GaInTeSe (R3m), temperature: 300, bands: hse06, carriers: electrons, doping: 19
functional: AMSET without the carriers' screening of phonons (r2SCAN's bands fitted to HSE06's, with spin-orbit coupling)
μn at 300 K from AMSET: 251 cm² V⁻¹ s⁻¹
electron drift mobility along the second-best axis at T = 300 K from AMSET: 242 cm² V⁻¹ s⁻¹
ratio of POP to total scattering rate for electrons in the pristine crystal at T = 300 K: 91 %
polar optical phonon scattering rate of electrons in the pure crystal at 300 K: 24.6 per ps
electron mobility at n = 10¹⁹ cm⁻³ and 300 K (AMSET): 149 cm² V⁻¹ s⁻¹
electron conductivity σn at 300 K (10¹⁹ electrons/cm³, AMSET): 239 S/cm

Ga3SiAs3 (R3), temperature: 300, bands: hse06, carriers: electrons, doping: 18
functional: AMSET (r2SCAN's bands fitted to HSE06's, without spin-orbit coupling)
μn at 300 K from AMSET: 1687 cm² V⁻¹ s⁻¹
electron drift mobility along the second-best axis at T = 300 K from AMSET: 1556 cm² V⁻¹ s⁻¹
ratio of POP to total scattering rate for electrons in the pristine crystal at T = 300 K: 74 %
polar optical phonon scattering rate of electrons in the pure crystal at 300 K: 4.9 per ps
carrier mobility at 300 K for n-type doping of 10¹⁸ cm⁻³, calculated with AMSET: 1069 cm² V⁻¹ s⁻¹
n-type electrical conductivity σ (n = 10¹⁸ cm⁻³, T = 300 K, AMSET): 171 S/cm